CoSi2 [Pnnm]
functional: N12
remark: doubtful: it relaxed to a cell whose proportions differ from the given one's by over 8%
cell volume: 74.36 Å³
number of formula units Z: 2
volume per atom: 12.39 Å³

SrNiAuZn2 [Cmcm]
functional: HSE06
cell volume: 397.8 Å³
number of atoms in the cell: 20

NaSr2AgCl6 [R3]
functional: vdW-DF2
cell volume (hexagonal axes, Z = 3): 899.2 Å³

hexagonal Ge2Sb2Te5 [P-3m1]
functional: r2SCAN+rVV10
cell volume (9 atoms): 268.7 Å³

HfTi2O6 [P4_2/mnm]
functional: HSE06
cell volume (Z = 2): 198.5 Å³

InS2 [P-3m1]
functional: rev-vdW-DF2
cell volume (3 atoms): 63.57 Å³

FeCo3 [P-6m2]
functional: PBE
cell volume (Z = 1): 44.38 Å³

hexagonal BaTiS3 [P6_3/mmc]
functional: r²SCAN
cell volume (10 atoms): 232.7 Å³